DFT results

Sc12InAl3 [P4/mmm] | r2SCAN meta-GGA | saturation magnetization: 0.23 T | electron spin polarisation at εF: 60 %
GdSbAt6 [C2] | r2SCAN+rVV10 | saturation magnetization: 0.23 T